Calculated properties

Mg₅EuAs₄ (No. 164) was studied in r2SCAN meta-GGA, where its transport spin polarisation equals 100 %.
ZnTi₃N (No. 63) was studied in r2SCAN meta-GGA, where its rate of change of the top mode's frequency with pressure equals 4.4 cm-1/GPa, its Grüneisen parameter of the highest-frequency mode equals 1.14, its lowest mode Grüneisen constant from 50 cm-1 upwards equals 0.9 and its bulk modulus equals 158 GPa.
CaPd6Ag6 (Immm) was studied in r2SCAN meta-GGA, where its unscreened plasma frequency equals 4.77 eV, its root-mean-square Fermi velocity equals 6.78 ×10⁵ m/s, its product of electrical resistivity ρ and carrier mean free path λ equals 15.4 ×10⁻¹⁶ Ω m², its ω_p,min equals 4.52 eV, its maximum plasma energy ħω_p equals 4.98 eV and its product of resistivity and electron mean free path along the most favourable axis equals 13.7 ×10⁻¹⁶ Ω m².
Within r2SCAN+rVV10, GaSnBi (Pnma) is found to have a ΔE_f of 0.2 eV per atom.
Nb₃CsSBr₇ (No. 14) was studied in r2SCAN+rVV10, where its Nb 4d contribution to N(E_F) in states per eV per Nb atom equals 0.53, its S 3p contribution to N(E_F) in states per eV per S atom equals 0.045 and its Br 4p contribution to N(E_F) in states per eV per Br atom equals 0.074.
Within HSE06 hybrid DFT, the (Sc_Ga–Gaᵢ) defect complex in gallium(III) nitride (remark: Sc_Ga–Ga_i(+3) has rearranged away from the named sites; Sc_Ga–Ga_i(+1) has rearranged away from the named sites) is found to have a charge-state transition level (+3/+1) referenced to the VBM of 2.50 eV and a charge-state transition level (+3/+1) under the CBM of 0.69 eV.
Within SevenNet-l3i5 (machine-learned potential), Hg₃Zn₂MgSe₄Te₂ (No. 8) is found to have an arithmetic mean of the Voigt and Reuss shear moduli of 14.02 GPa, a polycrystalline Young's modulus (Hill) of 37.72 GPa, a highest Gamma-point phonon wavenumber of the calculated cell of 251.1 1/cm, a formation energy referenced to the P31m phases of MgZn₅Se₄Te₂ and MgHg₅Se₄Te₂ of 2.242 meV atom⁻¹, a ν_H of 0.345 and a longitudinal acoustic velocity (polycrystalline average) of 3.094 km/s.
Within PET-MAD-S 1.6 (machine-learned potential), Hg₂CdMg₂Te₅ (No. 160) is found to have a softest optical mode frequency at q = 0 (negative if unstable) of 16.76 1/cm.
Within r2SCAN with HSE06 band edges, Ag on Te's site in Ag2TeO3 (P21/c) is found to have a charge-state transition level (-2/-3) referenced to the VBM of 1.81 eV and a charge-state transition level (-2/-3) under the CBM of 1.31 eV.
NaMgAsO4 (I-4) was studied in HSE06 hybrid DFT, where its ΔE_f equals -2.0 eV per atom.
Within PBEsol+DMFT, CaRuPtSi2 (I-4m2) is found to have a largest screened d-shell local moment in the paramagnetic phase of 0.000 μ_B, a largest instantaneous d-shell magnetic moment of 1.391 μ_B and a quasiparticle mass enhancement factor m*/m_b of 1.047.
Within r2SCAN+rVV10 with HSE06 band edges, the Va_Se defect in HgMg₂Se₃ (No. 9) (Wyckoff site 4a, (x, y, z) = (0.37, 0.09, 0.12), atomic chemical potentials minimizing the defect formation energy) is found to have an E_form (E_F at midgap) of 1.93 eV.
PtLiBr₄ (No. 14) was studied in HSE06 hybrid DFT, where its size of the largest magnetic moment inside any platinum atomic sphere equals 0.52 μ_B and its size of the largest magnetic moment inside any bromine atomic sphere equals 0.15 μ_B.
Within r2SCAN+rVV10, ordered TiSe₀.₅S₁.₅ (No. 6) is found to have an average Bader volume of Ti of 8.9 Å3, an average Bader volume of Se of 27.4 Å3 and an average Bader volume of S of 25.1 Å3.
Mn₄WNb (No. 216) was studied in r2SCAN meta-GGA, where its Mn-site μ_spin magnitude (incl. SOC) equals 2.88 μ_B.
GaLaOSe₂ (No. 29) was studied in r2SCAN meta-GGA, where its B_0 equals 56 GPa.
Within DFT (PBEsol), MnCuAl (P4/nmm) is found to have a ΔE_f of -0.2 eV per atom.
Within r2SCAN meta-GGA, Sc2VC2 (C2/c) is found to have a B_0 of 141 GPa.
Within r2SCAN+U, NiSrBaO₄ (No. 107) is found to have a Sr quadrupolar coupling constant C_Q (absolute value) of 5.82 MHz, a highest zero-field quadrupole resonance frequency of the Sr nuclei of 0.970 MHz, a principal EFG component V_zz at the Ni site of -2.99 ×10²¹ V/m², a η of the EFG at Ni of 0.00, a Ni quadrupolar coupling constant C_Q (absolute value) of 11.7 MHz and a highest zero-field quadrupole resonance frequency of the Ni nuclei of 5.85 MHz.
Within r2SCAN+rVV10, BaAgBi (P63/mmc) is found to have a phonon free energy at 50 K of 12 meV atom⁻¹, a phonon free energy at 100 K of 3 meV atom⁻¹, a phonon free energy at 200 K of -33 meV atom⁻¹, a phonon free energy at 298 K of -81 meV atom⁻¹, a phonon free energy at 600 K of -271 meV atom⁻¹ and a phonon free energy at 1000 K of -585 meV atom⁻¹.
Sr3MgCoO6 (C2/c) was studied in r2SCAN+U and HSE06, where its ε(0) equals 12.
Ca4Po3Te (Pm-3m) was studied in PET-MAD-S 1.6 (machine-learned potential), where its atomic volume equals 34 Å^3/atom.
BiTeSe (C2/m) was studied in r2SCAN + SOC (remark: The undoped crystal's own electrons and holes change the coefficient by 10 μV/K or more up to 10¹⁹ per cm³ at 300 K, up to 10²⁰ at 600 K and up to 10²⁰ at 900 K, and the second set's often at heavier doping and lower temperature too. Those values, of which some even have their sign reversed, hang on the gap, and on giving electrons and holes the same relaxation time. r2SCAN usually makes a gap too narrow. HSE06 gives these bands a gap of 0.04 eV), where its relaxation-time-normalized electrical conductivity of the undoped crystal along its most conductive axis at room temperature equals 0.58 ×10¹⁸ per Ω m s, its relaxation-time-normalized electrical conductivity of the undoped crystal along its most conductive axis at 600 K equals 3.8 ×10¹⁸ per Ω m s, its relaxation-time-normalized electrical conductivity of the undoped crystal along its most conductive axis at 900 K equals 12 ×10¹⁸ per Ω m s, its undoped σ/τ along the second-best conducting axis at room temperature equals 0.45 ×10¹⁸ per Ω m s, its undoped σ/τ along the second-best conducting axis at 600 K equals 3.4 ×10¹⁸ per Ω m s and its undoped σ/τ along the second-best conducting axis at 900 K equals 8.0 ×10¹⁸ per Ω m s.
Within HSE06 hybrid DFT, the Eu_Zr defect in amorphous O₆₆.₆₇Zr₃₃.₃₃ (remark: this method missed its lab check; a learned potential made the glass) is found to have a site-to-site standard deviation of the vertical transition level (0 → -1) relative to the valence band maximum of 0.34 eV, a site-to-site standard deviation of the vertical transition level (-1 → -2) relative to the valence band maximum of 0.29 eV and a site-to-site standard deviation of the vertical transition level (-2 → -1) relative to the valence band maximum of 0.52 eV.
RuHf₃N₄ (No. 65) (in the Hf₃TiN₄ lattice) was studied in HSE06 hybrid DFT, where its DOS within ~0.2 eV of E_F equals 0.339 states/eV per atom.
Ti6InGaN2 (Fm-3m) was studied in PET-OMAD-S (machine-learned potential) (remark: doubtful: the cell and its end members may not have kept one structure), where its formation energy referenced to the Pm3̄m phases of Ti₃InN and Ti₃GaN equals 6.150 meV atom⁻¹.
AlNiLa (No. 12) was studied in r2SCAN meta-GGA, where its minimum Ni–Al interatomic distance equals 2.47 Å and its minimum La–Ni interatomic distance equals 2.65 Å.
NbTi₃CN₃ (No. 160) was studied in DFT (PBEsol), where its softest optical mode frequency at q = 0 (negative if unstable) equals 149.1 1/cm, its ab-plane electron-phonon resistivity at room temperature equals 18.73 μΩ·cm, its c-axis resistivity due to electron-phonon scattering at room temperature equals 31.11 μΩ·cm, its electron-phonon coupling strength λ equals 0.658 and its electron MFP at room temperature equals 4.074 nm.
Within r2SCAN+rVV10, PbBa₂SbAs (No. 11) is found to have a calculated direct gap E_g^dir of 0.44 eV and a bandgap calculated with spin–orbit coupling (SOC) of 0.00 eV.
Within r2SCAN meta-GGA, Mg2Cu9In (R-3m) is found to have a shortest Cu–Cu bond length of 2.42 Å, a minimum Cu–In interatomic distance of 2.82 Å and a minimum Mg–Cu interatomic distance of 2.82 Å.
Holes in AlCa₆N₅ (No. 193) was studied in r2SCAN + SOC (remark: The undoped crystal's own electrons and holes change the coefficient by 10 μV/K or more up to 10¹⁹ per cm³ at 900 K, and the second set's often at heavier doping and lower temperature too. Those values, of which some even have their sign reversed, hang on the gap, and on giving electrons and holes the same relaxation time. r2SCAN usually makes a gap too narrow), where its S at carrier concentration 1e+18 cm⁻³ and T = 600 K equals 740 uV/K, its S at carrier concentration 1e+19 cm⁻³ and T = 600 K equals 546 uV/K, its S at carrier concentration 1e+20 cm⁻³ and T = 600 K equals 348 uV/K and its S at carrier concentration 1e+21 cm⁻³ and T = 600 K equals 160 uV/K.
Within r2SCAN + SOC, electrons in YOF (Pnma) is found to have a maximum power factor per unit relaxation time (PF/τ) at room temperature of 19 ×10¹⁰ W/(m K² s), a maximum power factor per unit relaxation time (PF/τ) at 600 K of 42 ×10¹⁰ W/(m K² s) and a maximum power factor per unit relaxation time (PF/τ) at 900 K of 58 ×10¹⁰ W/(m K² s).